Simulation summary

According to GGA-PBEsol, NaSi6 [Cmcm, No. 63] has a unit cell volume (Z = 4) of 527.7 Å³.

At the GGA-PBE level, VN [P4/nmm, No. 129] shows a unit cell volume of 35.03 Å³ and a number of atoms in the cell of 4.

At the SevenNet-l3i5 (machine-learned potential) level, ZnMn4Hf [F-43m, No. 216] shows a unit cell volume (Z = 4) of 311.4 Å³ and a volume per atom of 12.97 Å³.

At the GGA-PBEsol level, Sn2AgCuNi2 [Amm2, No. 38] shows a unit cell volume (Z = 2) of 203.5 Å³.

According to EAM (force field), Fe2CoNi2 [R-3m] has a unit cell volume (hexagonal axes, 15 atoms) of 167.7 Å³ and a volume per atom of 11.18 Å³.

At the r²SCAN level, Na2GaAlO4 [I-4] shows a unit cell volume (16 atoms) of 199.7 Å³.

According to vdW-DF3-opt1, Au2CaP4 [I4/mmm, No. 139] has a unit cell volume (Z = 2) of 292.8 Å³.

According to r2SCAN+U+rVV10, MnCu2Rb3Br8 [P-3m1, No. 164] has a unit cell volume (14 atoms) of 440.6 Å³.

At the r2SCAN+D4 level, AuNa4IBrCl [P2/m, No. 10] shows a unit cell volume (8 atoms) of 213.8 Å³ and a volume per atom of 26.73 Å³.

According to LDA, LiBC [P-6m2, No. 187] has a unit cell volume (Z = 1) of 22.03 Å³ and a volume per atom of 7.343 Å³.

According to PET-OMat-S (machine-learned potential), Sn3Ge2SiN8 [R3m, No. 160] has a unit cell volume (hexagonal axes, 42 atoms) of 485.6 Å³ and a volume per atom of 11.56 Å³.

According to SG4, InZn3Zr2 [Pmm2, No. 25] has a unit cell volume of 107.5 Å³, a number of formula units Z of 1 and a volume per atom of 17.92 Å³.

At the vdW-DF3-opt2 level, chalcopyrite InAgTe2 shows a unit cell volume of 542.9 Å³ and a number of formula units Z of 4.

According to r2SCAN+D4, IrSbTe [P213] has a unit cell volume (Z = 4) of 265.2 Å³ and a volume per atom of 22.10 Å³.

According to vdW-DF3-opt2, AlReCa2P2 [Ibam, No. 72] has a unit cell volume (Z = 4) of 438.0 Å³.

At the r2SCAN+D4 level, HgAgBr3 [C2/m, No. 12] shows a unit cell volume of 607.0 Å³ and a number of atoms in the cell of 20.

According to r2SCAN+D3(BJ), MoP2 [Cmc2_1, No. 36] has a unit cell volume of 174.2 Å³ and a number of formula units Z of 4.

According to GGA-PBEsol, MnAgSrAs2 [I-4m2, No. 119] has a unit cell volume of 209.6 Å³, a number of formula units Z of 2 and a volume per atom of 20.96 Å³.

At the GGA-PBEsol level, Sn2IrRhBa [I-4m2, No. 119] shows a unit cell volume (Z = 2) of 233.5 Å³.

According to GGA-PBE, La2O2Te [I4/mmm] has a unit cell volume (10 atoms) of 226.1 Å³.

According to r²SCAN, CuPSe2 [Pnma, No. 62] has a unit cell volume of 365.8 Å³ and a number of formula units Z of 4.

At the GGA-PBEsol level, WTi2B2 [P4/mbm, No. 127] shows a unit cell volume (10 atoms) of 112.7 Å³.

At the GGA-PBEsol level, Ag3Zn3Al2 [C2/m] shows a unit cell volume of 250.9 Å³ and a number of atoms in the cell of 16.

At the PET-MAD-S 1.6 (machine-learned potential) level, LaNbP2 [R-3m] shows a unit cell volume (hexagonal axes) of 249.1 Å³ and a number of formula units Z of 3.